Computed values

Within DFT (r2SCAN), GdCd₃ (P6₃/mmc, hexagonal) is found to have an energy above hull of 0.0 meV/atom, a cohesive energy of 2.11 eV/atom, a states at Fermi level of 0.45 per eV per atom, an unenhanced Sommerfeld coefficient of 4.24 mJ/(mol K²) and a density of 8.68 g/cm³.

Within DFT (r2SCAN), Gd₃CdAlS₇ (P6₃, hexagonal) is found to have an isochoric heat capacity (50 K) of 80 J/(mol K), an isochoric heat capacity (100 K) of 169 J/(mol K), an isochoric heat capacity (200 K) of 247 J/(mol K), an isochoric heat capacity (298 K) of 274 J/(mol K), an isochoric heat capacity (600 K) of 293 J/(mol K) and an isochoric heat capacity (1000 K) of 296 J/(mol K).

Within DFT (r2SCAN), SrCuAl (P4/nmm) is found to have an energy above hull of 54 meV/atom, a cohesive energy of 3.30 eV/atom, a states at Fermi level of 0.61 per eV per atom, an unenhanced Sommerfeld coefficient of 4.29 mJ/(mol K²) and a density of 4.01 g/cm³.

RhZn₂Ga (P6₃/mmc, hexagonal) was studied in PBEsol+DMFT, where its electronic heat capacity coefficient γ equals 4.244 mJ/(mol K²).